Ti2FeS4 in No. 227; PBEsol (remark: not the ground state); net magnetisation per formula unit 2.24 μB
Ir2Mn3Se8 in No. 12; HSE06 (remark: not the ground state); net moment 11.00 μB/formula unit
Nb2PbO6 in No. 15; HSE06; magnetic moment 0.00 μB per formula unit
ThAg2Tl2Se4 in No. 12; r2SCAN; total spin moment per formula unit 0.00 μB
IrLaPb2O6 in No. 148; TPSS; magnetic moment per formula unit 0.00 μB
PdSr2Sb in No. 11; r²SCAN+rVV10; total magnetic moment per formula unit 0.00 μB
Am3Si6N11 in No. 100; r2SCAN; total spin moment 18.0 μB/formula unit
CrNaCs2F6 in No. 225; PBEsol; net moment per formula unit 3.0 μB
SnPtNi6 in P4/mmm; r2SCAN (remark: another spin order may be lower); magnetic moment per formula unit 2.77 μB
KRbTe in No. 129; r²SCAN+rVV10; magnetic moment per formula unit 0.00 μB
Ta2Hf2Pb4O13 in No. 44; r²SCAN+rVV10; total spin moment 0.00 μB/formula unit
V2CS2 in No. 164; r²SCAN+rVV10; net magnetisation per formula unit 0.00 μB
Au4Cu9Sr in No. 140; r2SCAN; magnetic moment 0.00 μB per formula unit
FeYOSe2 in No. 12; PBEsol (remark: another spin order may be lower); net magnetisation per formula unit 1.25 μB
Y3In5 in Cmcm; PBE; net magnetisation per formula unit 0.00 μB
NiFe2Ru in No. 123; r2SCAN (remark: another spin order may be lower); magnetic moment 8.31 μB/formula unit
SnBe4S4 in No. 87; r²SCAN+rVV10; magnetic moment per formula unit 0.00 μB
AgCu5Ti4 in No. 65; HSE06 (remark: another spin order may be lower); net magnetic moment 3.42 μB/formula unit
CdZn3Se4 in P-43m; r2SCAN; total spin moment 0.00 μB per formula unit
AlPt2Ba2 in No. 166; r²SCAN+rVV10; net moment 0.69 μB/formula unit
Mn8Ge in Cmcm; r2SCAN; magnetic moment per formula unit 0.00 μB
Nb3Zr13N16 in No. 221; PBEsol; magnetic moment 0.00 μB/formula unit
Tl4CO3Cl2 in No. 25; r²SCAN+rVV10; total magnetic moment 0.00 μB per formula unit
MoNb5 in No. 123; r²SCAN+rVV10; total magnetic moment 0.00 μB per formula unit